At the rev-vdW-DF2 level, SbAs₇O₁₂ (P1) shows a unit cell volume of 304.3 Å³ and a number of atoms in the cell of 20.
At the MACE-MPA-0 (machine-learned potential) level, HfCoNiSi₂ (I4̄m2) shows a unit cell volume of 135.6 Å³ and a number of atoms in the cell of 10.